First-principles data

According to r2SCAN meta-GGA, beta-WB (space group Cmcm) (-2.4% uniaxial strain along [010]) has a maximum distance from B to its first-shell neighbors of 1.869 Å and a mean transverse normal strain of 0.780 %.

According to r2SCAN meta-GGA, TmMn6Sn6 (space group P6/mmm) has a density of states at the Fermi level of 0.51 per eV per atom.